EuYIn₂ [#123] by r2SCAN → CIE L* 82, a* (CIELAB colour) -4, b* coordinate in CIELAB colour space 0.00, C* 4
Sc₃SiSe₂ [#71] by r2SCAN → electric field gradient (EFG) Vzz at silicon nuclei 0.83 ×10²¹ V/m², Si quadrupolar asymmetry parameter ηQ 0.20, electric field gradient (EFG) Vzz at selenium nuclei -2.07 ×10²¹ V/m², Se quadrupolar asymmetry parameter ηQ 0.35
KTlHgSnTe₄ [#23] by r2SCAN+rVV10 → computed smallest same-k valence-to-conduction gap with SOC 0.87 eV
Ga₉Al₃O₁₇ [#160] by r2SCAN → volume per atom 11.6 Å^3/atom
YV₂Co₁₀ [#71] by r2SCAN → Y-4d N(EF) per eV per Y atom 0.41, V-3d N(EF) per eV per V atom 0.89, Co-3d N(EF) per eV per Co atom 0.73
Eu₄N₂HBr [#166] by r2SCAN → reflectance at a wavelength of 450 nm 21 %, reflectance at a wavelength of 550 nm 18 %, reflectance at a wavelength of 633 nm 15 %, reflectance at a wavelength of 650 nm 14 %
TiTa₃C₂ [#156] by LDA → volume per atom 13.2 Å^3/atom
BaRhIrO₆ [#149], at 600 K by r2SCAN → κ_lat (a axis) 2.7 W/(m K), κ_lat (b axis) 2.7 W/(m K), c-axis lattice thermal conductivity 1.1 W/(m K)
Fr3RuH7 [Fmm2] by r2SCAN shifted to the HSE06 gap → long-wavelength limit of the optical refractive index n∞ 1.91, high-frequency dielectric constant 3.67, index of refraction at 589 nm 1.97, long-wavelength birefringence 0.028, double refraction for 589 nm light 0.041, reciprocal dispersive power 23
WCo₃ [#223], spins alternating (111) planes by HSE06 → computed VBM–CBM gap 0.00 eV
Rh₂FeSi [#123] by r2SCAN → C_abs/V of a small sphere in water (400–700 nm) 14 μm²/μm³, C_abs/V of a small sphere in water (700–1350 nm) 5.8 μm²/μm³
PaCoGeH [#187] by r2SCAN → reflectance at a wavelength of 450 nm 49 %, reflectance at a wavelength of 550 nm 52 %, reflectance at a wavelength of 633 nm 56 %, reflectance at a wavelength of 650 nm 56 %
SrPdO₃ [#12], -1% biaxial strain in the (010) plane by PBEsol → lowest ω_opt(Γ) (< 0 if imaginary) 78.82 cm-1, mean clamped-ion dielectric constant 5.895, polarization-averaged long-wavelength refractive index 2.428
SnO(001) [P4/nmm] deposited on K₂O(111) [Fm-3m] by r2SCAN+rVV10 → ideal work of separation 0.244 J m⁻², shortest film–substrate distance 3.81 angstrom, interface dipole Δ 1.83 eV
Gd3Si5 on AlGaSb2(001) by r2SCAN with HSE06 band edges (remark: this method failed a lab check: a barrier's change between two contacts on one III–V crystal; this method failed a lab check: a barrier's change between two nitrides or other such compounds on Si or Ge; 4f levels left out) → Schottky barrier Φn 0.33 eV, Schottky barrier Φp 0.52 eV
BaLaSn₂ [#63] by r2SCAN → computed Eg (with SOC) 0.00 eV